Simulation summary

Fe3(BO3)2 (Pnnm)
functional: r²SCAN+U
enthalpy of formation: -2.0 eV atom⁻¹

RuPdBaGe2 (I-4m2)
functional: DFT-r2SCAN
enthalpy of formation: -0.6 eV atom⁻¹

U2Mo (I4/mmm)
functional: r²SCAN+rVV10
enthalpy of formation: 0.1 eV atom⁻¹

C12H18N4O2 (C2/c)
functional: r²SCAN+rVV10
enthalpy of formation: -0.2 eV atom⁻¹

Sc5RhAu4 (P4/mmm)
functional: DFT-HSE06
remark: doubtful: it includes the strain energy of another functional's geometry
enthalpy of formation: -0.9 eV atom⁻¹

SrBi15Ti12O48 (P1)
functional: DFT-r2SCAN
enthalpy of formation: -2.3 eV atom⁻¹

Ca2CN2O (R-3m)
functional: MS1
enthalpy of formation: -1.6 eV atom⁻¹

MoNbTaZrS8 (Cm), m/n superlattice, m = 1, n = 1
functional: DFT (LDA)
remark: doubtful: it includes the strain energy of another functional's geometry
enthalpy of formation: -1.4 eV atom⁻¹

BiCe2ON (I-4m2)
functional: DFT-r2SCAN
enthalpy of formation: -2.2 eV atom⁻¹

Sn6Rh4Sm (I-42m)
functional: DFT-r2SCAN
enthalpy of formation: -0.6 eV atom⁻¹

nitronium hexafluoroarsenate (C2/m)
functional: r²SCAN+rVV10
enthalpy of formation: -1.7 eV atom⁻¹

Cs8O3Cl2 (C2/m)
functional: r²SCAN+rVV10
enthalpy of formation: -1.5 eV atom⁻¹

Hg4TeSe2S (I-42m)
functional: r²SCAN+rVV10
enthalpy of formation: -0.2 eV atom⁻¹

niobium tin carbide MAX phase
functional: DFT-PBEsol
enthalpy of formation: -0.5 eV atom⁻¹

RhPtAs (F-43m)
functional: RPA@r²SCAN
remark: doubtful: it includes the strain energy of another functional's geometry
enthalpy of formation: -0.3 eV atom⁻¹

MoOF (P3m1)
functional: r²SCAN+U+rVV10
enthalpy of formation: -2.1 eV atom⁻¹

Ta2BSe2 (R-3m)
functional: r²SCAN+rVV10
enthalpy of formation: -0.9 eV atom⁻¹

IrSiTe (P21/c)
functional: GAM
enthalpy of formation: -0.2 eV atom⁻¹

HfCu3O5 (P21)
functional: DFT-r2SCAN
enthalpy of formation: -1.7 eV atom⁻¹

CaAu2AlS4 (I-42m)
functional: DFT-HSE06
remark: doubtful: it includes the strain energy of another functional's geometry
enthalpy of formation: -0.9 eV atom⁻¹

YBa2Sb2 (Ibam)
functional: r²SCAN+rVV10
enthalpy of formation: -1.2 eV atom⁻¹

AgV2(P2O7)2 (P-1)
functional: DFT-r2SCAN
enthalpy of formation: -2.3 eV atom⁻¹

PbVO5SeF (Pbca)
functional: DFT-r2SCAN
enthalpy of formation: -1.9 eV atom⁻¹

manganese(IV) carbonate (P21/c)
functional: r²SCAN+U
enthalpy of formation: -1.5 eV atom⁻¹

V3BaO8 (Cm)
functional: DFT-r2SCAN
enthalpy of formation: -2.6 eV atom⁻¹

Na3LiAg4Cl8 (R-3m)
functional: DFT-r2SCAN
enthalpy of formation: -1.3 eV atom⁻¹

C8H6BrN3O2 (P-1)
functional: r²SCAN+rVV10
enthalpy of formation: -0.2 eV atom⁻¹

PbPo (F-43m)
functional: DFT-HSE06
enthalpy of formation: -0.1 eV atom⁻¹

In2Mg2S2Se3 (P-3m1)
functional: r²SCAN+D3(BJ)
enthalpy of formation: -1.1 eV atom⁻¹

Pt2Mg2Sr2Si3Ge (C2)
functional: PET-MAD-S 1.6 (machine-learned potential)
enthalpy of formation: -0.7 eV atom⁻¹

RhZr3O (Cmcm)
functional: DFT-r2SCAN
enthalpy of formation: -1.5 eV atom⁻¹

Pt2TaMg (Fm-3m)
functional: MACE-MPA-0 (machine-learned potential)
enthalpy of formation: -0.6 eV atom⁻¹